First-principles data

Within r2SCAN, Pt3NiLa2Si4 in #115 is found to have a highest phonon energy of 42 meV.
AlGaZnHf in #47 was studied in r2SCAN, where its highest phonon energy equals 41 meV.
PbAgHo in #186 was studied in r2SCAN, where its highest phonon energy equals 19 meV.